Computed values

β-AgCuO₄P by r²SCAN+U -> average Bader volume per Ag atom 18.9 Å3, average Bader volume per Cu atom 9.8 Å3, average Bader volume per P atom 2.8 Å3, average Bader volume per O atom 13.3 Å3
Co₆Nb₅Ta₂ (No. 166) by r²SCAN -> average Bader volume per Ta atom 15.7 Å3, average Bader volume per Nb atom 15.0 Å3, average Bader volume per Co atom 13.4 Å3
Ge₃NiTi₄ (No. 140) by r²SCAN -> average Bader volume per Ti atom 11.3 Å3, average Bader volume per Ni atom 13.3 Å3, average Bader volume per Ge atom 20.6 Å3
NaNi(SO4)F·2H2O (P21/m) by r²SCAN+U -> average Bader volume per Na atom 8.6 Å3, average Bader volume per Ni atom 8.8 Å3, average Bader volume per H atom 1.7 Å3, average Bader volume per S atom 3.5 Å3, average Bader volume per O atom 15.3 Å3, average Bader volume per F atom 13.8 Å3
MnNaPaSe₄ (No. 74) by r²SCAN+rVV10 -> average Bader volume per Na atom 9.5 Å3, average Bader volume per Mn atom 12.6 Å3, average Bader volume per Pa atom 20.5 Å3, average Bader volume per Se atom 35.0 Å3
manganese(II,III) oxide (Mn₃O₄) (No. 12) by r²SCAN+U -> average Bader volume per Mn atom 9.3 Å3, average Bader volume per O atom 12.6 Å3
YPt3Ga3 (R-3) by r²SCAN -> average Bader volume per Y atom 14.0 Å3, average Bader volume per Pt atom 22.5 Å3, average Bader volume per Ga atom 14.0 Å3
C₄H₃N₅ (No. 14) by r²SCAN+rVV10 -> average Bader volume per C atom 9.1 Å3, average Bader volume per H atom 5.6 Å3, average Bader volume per N atom 13.3 Å3
Sc₅Zn₃Zr (No. 193) by r²SCAN -> average Bader volume per Sc atom 13.7 Å3, average Bader volume per Zr atom 21.8 Å3, average Bader volume per Zn atom 30.9 Å3
BaCuIrO₆ (No. 5) by r²SCAN -> average Bader volume per Ba atom 25.3 Å3, average Bader volume per Cu atom 8.4 Å3, average Bader volume per Ir atom 10.5 Å3, average Bader volume per O atom 14.7 Å3
FeMnSnTi (No. 216) by r²SCAN -> average Bader volume per Ti atom 11.5 Å3, average Bader volume per Mn atom 14.5 Å3, average Bader volume per Fe atom 15.2 Å3, average Bader volume per Sn atom 21.4 Å3
AgBr₁₂Pb₅ (No. 12) by r²SCAN+rVV10 -> average Bader volume per Ag atom 18.5 Å3, average Bader volume per Pb atom 25.5 Å3, average Bader volume per Br atom 38.2 Å3